Simulation summary

CsCrP₂S₇ in C2, #5 / DFT (LDA) (remark: other calculations of this phase find no net moment) / total spin moment per formula unit: 3.00 μB
FeSn(SeO₃)₂ in P2₁, #4 / r²SCAN+U+rVV10 (remark: the magnetic order is undecided) / total spin moment per formula unit: 0.00 μB
Fe13SnGe2 in P4/mmm / DFT-r2SCAN (remark: another spin order may be lower) / total spin moment per formula unit: 33.57 μB
NiAlSb in P3m1 / r²SCAN+rVV10 / total spin moment per formula unit: 0.00 μB
wurtzite manganese(II) selenide / DFT-PBEsol (remark: not the ground state) / total spin moment per formula unit: 4.97 μB
VFe3N in P4/mmm / DFT-PBE (remark: doubtful) / total spin moment per formula unit: 4.25 μB
V₃Fe₂Pt₃ in Immm, #71 / DFT-r2SCAN / total spin moment per formula unit: 3.79 μB
wurtzite-stannite CZSiS / r²SCANh / total spin moment per formula unit: 0.00 μB